Simulation summary

Ce2Ir3Be (space group R-3m) / r²SCAN / Ce 5d orbital occupancy per atom: 2.5 / mean energy of the filled cerium 5d states measured from the Fermi level: -3.12 eV / Ce 4f orbital occupancy per atom: 1.1 / mean energy of the filled cerium 4f states measured from the Fermi level: -1.11 eV / Ir 5d orbital occupancy per atom: 7.8 / mean energy of the filled iridium 5d states measured from the Fermi level: -2.96 eV
dichromium boride (Cr2B) (space group Pnma) / r²SCAN / Cr 3d orbital occupancy per atom: 5.1 / mean energy of the filled chromium 3d states measured from the Fermi level: -2.77 eV / B 2p orbital occupancy per atom: 2.6 / mean energy of the filled boron 2p states measured from the Fermi level: -4.08 eV
Ca6PN2I3 (space group C2/m) / r²SCAN+rVV10 / P 3p orbital occupancy per atom: 5.0 / centroid of the occupied P 3p PDOS (E_VBM = 0): -0.50 eV / N 2p orbital occupancy per atom: 4.9 / centroid of the occupied N 2p PDOS (E_VBM = 0): -0.58 eV / I 5p orbital occupancy per atom: 5.7 / centroid of the occupied I 5p PDOS (E_VBM = 0): -3.20 eV
La3AlSi2 (space group Pnma) / r²SCAN / La 5d orbital occupancy per atom: 2.2 / mean energy of the filled lanthanum 5d states measured from the Fermi level: -1.63 eV / La 4f orbital occupancy per atom: 0.1 / mean energy of the filled lanthanum 4f states measured from the Fermi level: -1.36 eV / Al 3p orbital occupancy per atom: 2.0 / mean energy of the filled aluminum 3p states measured from the Fermi level: -2.99 eV
CuZrNS (space group R-3m) / r²SCAN / S 3p orbital occupancy per atom: 4.9 / centroid of the occupied S 3p PDOS (E_VBM = 0): -4.31 eV
Ba3Mn2Ge4O14 (space group C2) / r²SCAN+U / Ba 5p orbital occupancy per atom: 5.9 / centroid of the occupied Ba 5p PDOS (E_VBM = 0): -11.17 eV / Mn 3d orbital occupancy per atom: 4.9 / centroid of the occupied Mn 3d PDOS (E_VBM = 0): -3.26 eV / Ge 4s orbital occupancy per atom: 0.5 / centroid of the occupied Ge 4s PDOS (E_VBM = 0): -8.14 eV
Fe5Ga3Ge2 (space group Cmcm) / r²SCAN / Ge 4s orbital occupancy per atom: 1.4 / mean energy of the filled germanium 4s states measured from the Fermi level: -9.46 eV / Ge 4p orbital occupancy per atom: 3.0 / mean energy of the filled germanium 4p states measured from the Fermi level: -4.16 eV
Ni15ZnSn4 (space group P4/mmm) / r²SCAN / Ni 3d orbital occupancy per atom: 8.9 / mean energy of the filled nickel 3d states measured from the Fermi level: -1.78 eV / Zn 3d orbital occupancy per atom: 10 / mean energy of the filled zinc 3d states measured from the Fermi level: -7.18 eV / Sn 5s orbital occupancy per atom: 1.5 / mean energy of the filled tin 5s states measured from the Fermi level: -8.52 eV
Sc4PTe3 (space group Cmmm) / r²SCAN / Sc 3d orbital occupancy per atom: 1.9 / mean energy of the filled scandium 3d states measured from the Fermi level: -2.79 eV / P 3p orbital occupancy per atom: 4.1 / mean energy of the filled phosphorus 3p states measured from the Fermi level: -3.70 eV / Te 5s orbital occupancy per atom: 1.7 / mean energy of the filled tellurium 5s states measured from the Fermi level: -12.49 eV
KHgICl2 (space group P21/m) / r²SCAN+rVV10 / K 3p orbital occupancy per atom: 6.0 / centroid of the occupied K 3p PDOS (E_VBM = 0): -11.98 eV / Hg 5d orbital occupancy per atom: 10 / centroid of the occupied Hg 5d PDOS (E_VBM = 0): -5.46 eV / I 5p orbital occupancy per atom: 5.4 / centroid of the occupied I 5p PDOS (E_VBM = 0): -0.74 eV
LaYTeO6 (space group P-31c) / r²SCAN / La 5d orbital occupancy per atom: 1.0 / centroid of the occupied La 5d PDOS (E_VBM = 0): -2.41 eV / La 4f orbital occupancy per atom: 0.2 / centroid of the occupied La 4f PDOS (E_VBM = 0): -1.35 eV / Y 4d orbital occupancy per atom: 1.1 / centroid of the occupied Y 4d PDOS (E_VBM = 0): -2.29 eV
Sr2Ag6Zn3 (space group R-3c) / r²SCAN / Ag 4d orbital occupancy per atom: 9.9 / mean energy of the filled silver 4d states measured from the Fermi level: -5.08 eV / Zn 3d orbital occupancy per atom: 10 / mean energy of the filled zinc 3d states measured from the Fermi level: -7.59 eV
ScNbGaC (space group P-6m2) / r²SCAN / Sc 3d orbital occupancy per atom: 1.8 / mean energy of the filled scandium 3d states measured from the Fermi level: -2.07 eV / Nb 4d orbital occupancy per atom: 4.0 / mean energy of the filled niobium 4d states measured from the Fermi level: -2.74 eV / Ga 4s orbital occupancy per atom: 1.2 / mean energy of the filled gallium 4s states measured from the Fermi level: -5.69 eV
Ac2MgMnO6 (space group Fm-3m) / r²SCAN+U / O 2p orbital occupancy per atom: 4.9 / centroid of the occupied O 2p PDOS (E_VBM = 0): -1.92 eV
antiperovskite La3PbC / r²SCAN / La 5d orbital occupancy per atom: 2.0 / La 4f orbital occupancy per atom: 0.2 / mean energy of the filled lanthanum 4f states measured from the Fermi level: -1.46 eV / Pb 6s orbital occupancy per atom: 1.5 / mean energy of the filled lead 6s states measured from the Fermi level: -8.47 eV / Pb 6p orbital occupancy per atom: 3.0
K2Zn3(SeO3)4 (space group C2/c) / r²SCAN / K 3p orbital occupancy per atom: 6.0 / centroid of the occupied K 3p PDOS (E_VBM = 0): -11.33 eV / Zn 3d orbital occupancy per atom: 9.9 / centroid of the occupied Zn 3d PDOS (E_VBM = 0): -4.29 eV / Se 4p orbital occupancy per atom: 2.1 / centroid of the occupied Se 4p PDOS (E_VBM = 0): -4.67 eV
YSeBr (space group Pmmn) / r²SCAN+rVV10 / Y 4d orbital occupancy per atom: 1.7 / Se 4p orbital occupancy per atom: 4.7 / centroid of the occupied Se 4p PDOS (E_VBM = 0): -1.48 eV / Br 4p orbital occupancy per atom: 5.4 / centroid of the occupied Br 4p PDOS (E_VBM = 0): -2.19 eV
MnPd7Au4 (space group P-1) / r²SCAN / Mn 3d orbital occupancy per atom: 5.4 / mean energy of the filled manganese 3d states measured from the Fermi level: -2.98 eV / Pd 4d orbital occupancy per atom: 9.4 / mean energy of the filled palladium 4d states measured from the Fermi level: -2.20 eV / Au 5d orbital occupancy per atom: 9.7 / mean energy of the filled gold 5d states measured from the Fermi level: -4.08 eV
Sc3IrGa2Al3 (space group P-62m) / r²SCAN / Sc 3d orbital occupancy per atom: 1.8 / mean energy of the filled scandium 3d states measured from the Fermi level: -1.76 eV / Ir 5d orbital occupancy per atom: 8.2 / mean energy of the filled iridium 5d states measured from the Fermi level: -2.90 eV / Ga 4s orbital occupancy per atom: 1.1 / mean energy of the filled gallium 4s states measured from the Fermi level: -6.65 eV
FeRu2Ir6 (space group C2/m) / r²SCAN / Fe 3d orbital occupancy per atom: 6.5 / mean energy of the filled iron 3d states measured from the Fermi level: -3.45 eV / Ru 4d orbital occupancy per atom: 7.2 / mean energy of the filled ruthenium 4d states measured from the Fermi level: -3.25 eV / Ir 5d orbital occupancy per atom: 7.8 / mean energy of the filled iridium 5d states measured from the Fermi level: -3.86 eV
MgMnCo2C (space group P4/mmm) / r²SCAN / Mn 3d orbital occupancy per atom: 5.7 / mean energy of the filled manganese 3d states measured from the Fermi level: -2.85 eV / Co 3d orbital occupancy per atom: 7.8 / mean energy of the filled cobalt 3d states measured from the Fermi level: -2.46 eV / C 2p orbital occupancy per atom: 3.7 / mean energy of the filled carbon 2p states measured from the Fermi level: -5.30 eV
Pd7Ge2Te (space group I4/mmm) / r²SCAN / Te 5s orbital occupancy per atom: 1.8 / mean energy of the filled tellurium 5s states measured from the Fermi level: -12.21 eV / Te 5p orbital occupancy per atom: 4.0 / mean energy of the filled tellurium 5p states measured from the Fermi level: -4.73 eV
Ca2Cu4AgGa3 (space group P-4m2) / r²SCAN / Cu 3d orbital occupancy per atom: 9.7 / mean energy of the filled copper 3d states measured from the Fermi level: -3.20 eV / Ag 4d orbital occupancy per atom: 9.8 / mean energy of the filled silver 4d states measured from the Fermi level: -5.27 eV / Ga 4s orbital occupancy per atom: 1.5 / mean energy of the filled gallium 4s states measured from the Fermi level: -6.38 eV
C6H18I2N2 (space group P21/c) / r²SCAN+rVV10 / C 2p orbital occupancy per atom: 3.0 / centroid of the occupied C 2p PDOS (E_VBM = 0): -4.82 eV / H 1s orbital occupancy per atom: 0.6 / centroid of the occupied H 1s PDOS (E_VBM = 0): -5.75 eV / N 2p orbital occupancy per atom: 3.9 / centroid of the occupied N 2p PDOS (E_VBM = 0): -8.14 eV